Simulation summary

Formula; Space group; Functional; Unit cell volume (hexagonal axes, 48 atoms) [Å³]; Volume per atom [Å³]
Ti₈PbSi₃N₄; R3̄m; r²SCAN; 632.0; 13.17